Within DFT-r2SCAN, Cs2AuSb (cesium gold antimonide) (space group Cmcm) is found to have a net moment per formula unit of 0.00 μB.
intermetallic LaTbAl4 (space group F-43m) was studied in DFT-r2SCAN (remark: 4f moments left out), where its total magnetic moment per formula unit equals 0.00 μB.
LaNi12B6 (lanthanum nickel boride) (space group Cmc2_1) was studied in BEEF-vdW, where its magnetic moment per formula unit equals 0.00 μB.
intermetallic RhCo2 (space group C2/m) was studied in DFT-PBEsol, where its net magnetic moment equals 3.65 μB/formula unit.
intermetallic Sc5Co4Pt (space group P4/mmm) was studied in DFT (LDA), where its total spin moment equals 0.97 μB per formula unit.
Cs2TlBiBr6 (cesium thallium bismuth bromide) (space group C2/m) was studied in r²SCAN+rVV10, where its magnetic moment equals 0.00 μB/formula unit.
Bi2S3 (bismuth sulfide) (space group Fddd) was studied in r²SCAN+rVV10, where its net magnetic moment equals 0.00 μB per formula unit.
CdGe8S (space group R3m) was studied in DFT-r2SCAN, where its magnetic moment per formula unit equals 0.00 μB.
monoclinic niobium ditelluride was studied in optB86b-vdW, where its magnetic moment per formula unit equals 0.00 μB.
Within DFT-r2SCAN, MgGeP2 (magnesium germanium phosphide) (space group P-4m2) is found to have a total spin moment per formula unit of 0.00 μB.
WReS2Se2 (space group P-6m2) was studied in DFT (LDA), where its net magnetic moment equals 0.00 μB/formula unit.
intermetallic InSnBi (space group I4_1md) was studied in r²SCAN+rVV10, where its total magnetic moment equals 0.00 μB/formula unit.